DFT results

[hybrid DFT (HSE06)] B2SbP [Pmc2_1]: electron effective mass = 0.27 m0
[r2SCAN+U] MgFeTiO4 [P4_122]: electron effective mass = 9.10 m0
[DFT (r2SCAN)] Rb2Sr2WO6 [C2/m]: electron effective mass = 1.10 m0
[r2SCAN+rVV10] Na2MgThTe4 [P2/m]: electron effective mass = 0.72 m0
[r2SCAN+rVV10] Cs2RbScBr6 [Pmmn]: electron effective mass = 4.60 m0
[DFT (r2SCAN)] Ce3AuS6 [Cmc2_1]: electron effective mass = 28.00 m0
[DFT (r2SCAN)] NaCoSeS [R3m]: electron effective mass = 0.50 m0
[DFT (r2SCAN)] LaHfNO2 [Pmma], at 7.5 GPa: electron effective mass = 0.53 m0